SrNiAg [P21/m] by DFT-r2SCAN => cell volume (Z = 12) 885.2 Å³
TiVSi4 [P2/c] by DFT (LDA) => unit cell volume 154.5 Å³, number of formula units Z 2
GeGa2Se2Te2 [I-4m2] by SevenNet-0 (machine-learned potential) => unit cell volume (Z = 2) 366.1 Å³
Hf2Ag2ZnF14 [C2/m] by SevenNet-l3i5 (machine-learned potential) => cell volume V 568.3 Å³, number of formula units Z 2
Li2SrGeS4 [I-42m] by DFT-PBEsol => cell volume V 326.5 Å³, number of formula units Z 2
AuNiVF6 [P42nm] by PBE+U => conventional cell volume 249.1 Å³, number of formula units Z 2
Zr2CN [P4mm] by PET-OMAD-S (machine-learned potential) => cell volume V 146.9 Å³, number of atoms in the cell 12
TiVGe2 [Pmm2] by SevenNet-0 (machine-learned potential) (remark: doubtful: it relaxed to a cell whose proportions differ from the given one's by over 8%) => unit-cell volume 63.33 Å³, number of atoms in the cell 4
Ag2PdSn [P-6m2] by PET-OMAD-S (machine-learned potential) => cell volume V 72.29 Å³, number of atoms in the cell 4, volume per atom 18.07 Å³
ZrRhNiZn [F-43m] by DFT-r2SCAN => volume of the unit cell (16 atoms) 235.7 Å³, volume per atom 14.73 Å³
BaPdGe2 [Pmmn] by DFT-r2SCAN => unit-cell volume 193.9 Å³, number of atoms in the cell 8, volume per atom 24.24 Å³
Pt2Ge3 [P63/mmc] by DFT (LDA) => unit cell volume (10 atoms) 175.0 Å³, volume per atom 17.50 Å³
Ba2Pd4Bi3As [I4mm] by DFT-r2SCAN => volume of the conventional unit cell 531.1 Å³, number of formula units Z 2
CaSe (calcium selenide) [P63/mmc] by optB88-vdW => unit cell volume 106.6 Å³, number of formula units Z 2
SrPdAs [I41md] by DFT-PBEsol => cell volume V (12 atoms) 272.7 Å³, volume per atom 22.72 Å³
In3Ga3PSb5 [Cm] by DFT-PBE => volume of the unit cell 753.1 Å³, number of atoms in the cell 24